First-principles data

## elpasolite Cs2NaBiF6 (Fm-3m)
HSE06 results
magnetic moment: 0.00 μB per formula unit

## scheelite-type EuO$_4$W
r2SCAN0 results
total spin moment: 7.00 μB/formula unit

## PPd$_4$Sb$_7$ (R3, No. 146)
r2SCAN results
magnetic moment per formula unit: 0.00 μB

## Be$_4$P$_4$Si (P$\bar{4}$2m, No. 111)
SCAN results
magnetic moment: 0.00 μB per formula unit

## Cu2Sb-type AlGeMn
PBEsol results
total moment μ$_{tot}$: 1.76 μB per formula unit

## Ba$_2$I$_5$Tl (Cc, No. 9)
PBE results
magnetic moment per formula unit: 0.00 μB

## Co$_4$Ge$_6$Mn (I$\bar{4}$2m, No. 121)
LDA results
net magnetic moment: 4.38 μB per formula unit

## Co5Pt2 (C2/m)
PBEsol results
total magnetic moment: 9.31 μB/formula unit

## Bi$_2$O$_9$W$_2$ (Cmc2$_1$, No. 36)
r2SCAN results
total spin moment per formula unit: 0.00 μB

## O$_6$RuZr$_2$ (Pbcn, No. 60)
r2SCAN results
net moment per formula unit: 0.00 μB

## La$_2$MgO$_6$V (R$\bar{3}$, No. 148)
PBEsol results
total magnetic moment per formula unit: 1.0 μB

## O$_2$Th (P4/nmm, No. 129)
PBE results
net magnetic moment: 0.00 μB per formula unit

## Sr3SiO5 (I4/mcm)
PBE results
net moment per formula unit: 0.00 μB

## BiFeO$_6$Sc$_2$ (Cm, No. 8)
PBEsol results
remark: another spin order may be lower
net moment: 5.0 μB/formula unit

## Cs2CuNiCl6 (P-3m1)
WC results
remark: another spin order may be lower
magnetic moment: 2.98 μB per formula unit

## AlS$_8$V$_4$ (F$\bar{4}$3m, No. 216)
PBEsol results
net magnetic moment: 0.00 μB/formula unit

## Ir$_2$K$_6$O$_9$ (P2$_1$/c, No. 14)
r2SCAN results
magnetic moment per formula unit: 0.00 μB

## La$_2$NiS$_4$ (I4/mmm, No. 139)
PBE results
remark: another spin order may be lower
total magnetic moment: 1.01 μB/formula unit

## V4Co3Ni5Sn4 (P-43m)
r2SCAN results
remark: another spin order may be lower
net magnetisation per formula unit: 13.33 μB

## Ni$_3$O$_6$Te (R3, No. 146)
r2SCAN+U results
net magnetic moment: 0.00 μB/formula unit

## AlGaO$_6$Te (P$\bar{4}$2$_1$m, No. 113)
HSE06 results
magnetic moment: 0.00 μB per formula unit

## Ca8Mg8ZrO4(AsO4)7F8 (C2)
r2SCANh results
remark: the magnetic order is undecided
total spin moment: 1.00 μB/formula unit

## CuK$_3$S$_2$ (R$\bar{3}$c, No. 167)
r2SCAN+rVV10 results
magnetic moment per formula unit: 0.00 μB

## GeNiZn (P6$_3$/mmc, No. 194)
r2SCAN results
total spin moment: 0.00 μB per formula unit